DFT results

With r2SCAN+U, we obtain for trivanadium pentoxide (space group Cmc21) a cell volume V (32 atoms) of 359.7 Å³ and a volume per atom of 11.24 Å³. Calculations on Ga6PAs5 (space group P3m1) with r2SCAN meta-GGA yield a cell volume V of 267.8 Å³ and a number of formula units Z of 1. Calculations on CClN (space group Pmmn) with r2SCAN+D3(BJ) yield a cell volume V (6 atoms) of 117.5 Å³ and a volume per atom of 19.58 Å³. Calculations on Zr5V2H13 (space group I-4m2) with r2SCAN meta-GGA yield a cell volume V of 342.8 Å³, a number of atoms in the cell of 40 and a volume per atom of 8.570 Å³. Calculations on Sr2TiPbO6 (space group P4/mmm) with SevenNet-0 (machine-learned potential) yield a cell volume V of 139.6 Å³ and a number of formula units Z of 1. With r2SCAN meta-GGA, we obtain for MoTa2Nb4 (space group C2/m) a cell volume V of 247.0 Å³, a number of atoms in the cell of 14 and a volume per atom of 17.64 Å³. Calculations on CuHgF4 (space group I4/mcm) with r2SCAN+U yield a cell volume V (24 atoms) of 308.6 Å³. Calculations on Ta3GaC (space group Cmcm) with r2SCAN meta-GGA yield a cell volume V of 291.4 Å³, a number of atoms in the cell of 20 and a volume per atom of 14.57 Å³.